Computed values

With r2SCAN+rVV10, we obtain for Cs2La2CeS6 (C2/m) (at 300 K) a v_median of heat carriers along the axis of smallest κ of 1.1 km s⁻¹ and a median lifetime of heat-carrying phonons along the direction of lowest thermal conductivity of 11 ps.
Calculations on AgMgCrF6 (P-31c) (at 600 K) with r2SCAN+U yield a median speed of heat-carrying phonons along the highest-κ direction of 1.6 km s⁻¹ and a median τ of heat-carrying phonons along the κ_max direction of 1.5 ps.
With DFT-r2SCAN, we obtain for tetragonal Ag1 Cr1 F2 Te1 (P4/mmm, no. 123) (at T = 300 K) a v_median of heat carriers along the axis of smallest κ of 1.5 km s⁻¹ and a median lifetime of heat-carrying phonons along the direction of lowest thermal conductivity of 17 ps.
Calculations on 1T-hafnium disulfide (P-3m1, no. 164) (at T = 300 K) with r2SCAN+rVV10 yield a median speed of heat-carrying phonons along the highest-κ direction of 2.6 km s⁻¹ and a median τ of heat-carrying phonons along the κ_max direction of 24 ps.
With r2SCAN+rVV10, we obtain for orthorhombic Al1 Se3 Y1 (Cmc2₁, no. 36) (at T = 600 K) a median speed of heat-carrying phonons along the highest-κ direction of 1.8 km s⁻¹ and a median τ of heat-carrying phonons along the κ_max direction of 8.5 ps.
With DFT-r2SCAN, we obtain for alpha-sodium monouranate (at T = 300 K) a v_median of heat carriers along the axis of smallest κ of 1.9 km s⁻¹ and a median lifetime of heat-carrying phonons along the direction of lowest thermal conductivity of 8.0 ps.
With DFT-r2SCAN, we obtain for Ca2NCl (R-3m) (at 300 K) a median speed of heat-carrying phonons along the highest-κ direction of 2.4 km s⁻¹ and a median τ of heat-carrying phonons along the κ_max direction of 3.9 ps.
Calculations on monoclinic MgGeO₃ (magnesium metagermanate) (P2₁/m, no. 11) (at T = 600 K) with r2SCAN+rVV10 yield a v_median of heat carriers along the axis of smallest κ of 1.7 km s⁻¹ and a median lifetime of heat-carrying phonons along the direction of lowest thermal conductivity of 4.1 ps.
With DFT-r2SCAN, we obtain for orthorhombic Pr1 S3 Yb1 (Cmcm, no. 63) (at T = 300 K) a median speed of heat-carrying phonons along the highest-κ direction of 1.8 km s⁻¹ and a median τ of heat-carrying phonons along the κ_max direction of 9.2 ps.
Calculations on tetragonal AgAlSe₂ (silver aluminum selenide) (P-4m2, no. 115) (at T = 300 K) with r2SCAN+rVV10 yield a v_median of heat carriers along the axis of smallest κ of 1.2 km s⁻¹ and a median lifetime of heat-carrying phonons along the direction of lowest thermal conductivity of 3.4 ps.
Calculations on monoclinic Ir1 Sb1 Se4 (C2/m, no. 12) (at T = 600 K) with r2SCAN+rVV10 yield a median speed of heat-carrying phonons along the highest-κ direction of 2.1 km s⁻¹ and a median τ of heat-carrying phonons along the κ_max direction of 11 ps.
Calculations on C49 zirconium disilicide (at T = 300 K) with DFT-r2SCAN yield a median speed of heat-carrying phonons along the highest-κ direction of 2.8 km s⁻¹ and a median τ of heat-carrying phonons along the κ_max direction of 9.7 ps.
Calculations on tetragonal Bi2 Cl1 Nd1 O4 (P4/mmm, no. 123) (at T = 300 K) with DFT-r2SCAN yield a v_median of heat carriers along the axis of smallest κ of 1.0 km s⁻¹ and a median lifetime of heat-carrying phonons along the direction of lowest thermal conductivity of 20 ps.
Calculations on triclinic As1 S4 Y1 (P-1, no. 2) (at T = 300 K) with r2SCAN+rVV10 yield a median speed of heat-carrying phonons along the highest-κ direction of 1.8 km s⁻¹ and a median τ of heat-carrying phonons along the κ_max direction of 14 ps.
With DFT-r2SCAN, we obtain for NaInO2 (R-3m) (at 600 K) a v_median of heat carriers along the axis of smallest κ of 2.4 km s⁻¹ and a median lifetime of heat-carrying phonons along the direction of lowest thermal conductivity of 7.5 ps.
With r2SCAN+rVV10, we obtain for CrS2 (R3m) (at 600 K) a v_median of heat carriers along the axis of smallest κ of 1.4 km s⁻¹ and a median lifetime of heat-carrying phonons along the direction of lowest thermal conductivity of 28 ps.
With DFT-r2SCAN, we obtain for trigonal As1 Mg1 O6 Sb1 (P-31c, no. 163) (at T = 300 K) a median speed of heat-carrying phonons along the highest-κ direction of 3.3 km s⁻¹ and a median τ of heat-carrying phonons along the κ_max direction of 12 ps.
Calculations on orthorhombic Cs1 Er1 S4 Si1 (P2₁2₁2₁, no. 19) (at T = 300 K) with r2SCAN+rVV10 yield a v_median of heat carriers along the axis of smallest κ of 1.3 km s⁻¹ and a median lifetime of heat-carrying phonons along the direction of lowest thermal conductivity of 13 ps.
With r2SCAN+rVV10, we obtain for monoclinic Sn2 Te5 (C2/m, no. 12) (at T = 300 K) a v_median of heat carriers along the axis of smallest κ of 0.86 km s⁻¹ and a median lifetime of heat-carrying phonons along the direction of lowest thermal conductivity of 17 ps.
With DFT-r2SCAN, we obtain for monoclinic Mg2 O8 Rh3 (C2/m, no. 12) (at T = 600 K) a median speed of heat-carrying phonons along the highest-κ direction of 2.6 km s⁻¹ and a median τ of heat-carrying phonons along the κ_max direction of 3.9 ps.
With r2SCAN+rVV10, we obtain for monoclinic Ge1 S3 Si1 (P2₁/c, no. 14) (at T = 300 K) a median speed of heat-carrying phonons along the highest-κ direction of 1.8 km s⁻¹ and a median τ of heat-carrying phonons along the κ_max direction of 12 ps.
With DFT-r2SCAN, we obtain for orthorhombic O3 Sr1 (Aea2, no. 41) (at T = 300 K) a median group velocity of heat-carrying phonons of 2.5 km s⁻¹.
With DFT-r2SCAN, we obtain for monoclinic Na1 Nb1 S6 (Cc, no. 9) (at T = 300 K) a v_median of heat carriers along the axis of smallest κ of 1.5 km s⁻¹ and a median lifetime of heat-carrying phonons along the direction of lowest thermal conductivity of 9.5 ps.
Calculations on RbLi2Ga2(BO3)3 (P2/c) (at 300 K) with DFT-r2SCAN yield a v_median of heat carriers along the axis of smallest κ of 1.4 km s⁻¹.